Simulation summary

At the r²SCAN level, the Rh₄In₃Ga (001) surface in P4/mmm (a half-occupied layer of In termination above Rh and In) shows an isotropic surface stress f (tensile positive) of -0.6 N/m.

At the r²SCAN level, the Ba₂CaO₂F₂ (001) surface in I4/mmm (F termination above Ba) shows an isotropic surface stress f (tensile positive) of 1.2 N/m.

According to r2SCAN+rVV10, the La₂NiSb (100) surface in Pnma (Sb termination above La and Ni) has an isotropic surface stress f (tensile positive) of 0.6 N/m.

According to r2SCAN+rVV10, the (100) facet of LaTe₂ (lanthanum ditelluride) in P4/nmm (a half-occupied layer of LaTe₂ termination above LaTe₂) has an isotropic surface stress f (tensile positive) of 0.5 N/m.

At the r2SCAN+rVV10 level, the Ba₂Cu₂HfSe₅ (101̄) surface in C2/m (Cu termination above Se) shows an isotropic surface stress f (tensile positive) of 0.2 N/m.

According to r2SCAN+rVV10, the β-tellurium dioxide (106) surface (O (out of TeO) termination above TeO (out of TeO₂), O, O (out of TeO₂), Te (out of TeO) and TeO) has an isotropic surface stress f (tensile positive) of 0.4 N/m.

According to r²SCAN, the BaMg₂(BO₃)₂ (001) surface in P1̄ (a half-occupied layer of Ba termination above O) has an isotropic surface stress f (tensile positive) of -0.6 N/m.

At the r²SCAN level, the Heusler PrAu₂In (110) surface (PrAu₂In termination above PrAu₂In) shows an isotropic surface stress f (tensile positive) of 1.9 N/m.

According to r2SCAN+rVV10, the (100) surface of La4AsS3 in I4/mmm (ending in La4AsS3 over La4AsS3) has an isotropic surface stress f (tensile positive) of 1.1 N/m.

According to r²SCAN, the (20-1) surface of La2Y3Ni2 in C2/m (ending in La over Y) has an isotropic surface stress f (tensile positive) of 0.1 N/m.

At the r²SCAN level, the Ti₃C₂O (101̄) surface in C2/m (Ti₃C₂O termination above Ti₃C₂O) shows an isotropic surface stress f (tensile positive) of 3.3 N/m.

According to r²SCAN, the (210) surface of cubic SrMoO3 in Pm-3m (ending in half a plane of SrO over MoO2) has an isotropic surface stress f (tensile positive) of 1.3 N/m.

At the r²SCAN level, the (001) facet of BaGe₂ (barium digermanide) in Pnma (Ba termination above 2 Ge) shows an isotropic surface stress f (tensile positive) of 0.3 N/m.

At the r²SCAN level, the B19 WIr (001) surface in Pmma (Ir termination above W) shows an isotropic surface stress f (tensile positive) of 3.7 N/m.

According to r²SCAN, the (010) facet of pinchite (Hg₅O₄Cl₂) (Hg termination above HgO₂) has an isotropic surface stress f (tensile positive) of 0.0 N/m.

At the r²SCAN level, the TaNbO₄ (110) surface in C2/m (O termination above O and Ta) shows an isotropic surface stress f (tensile positive) of 2.2 N/m.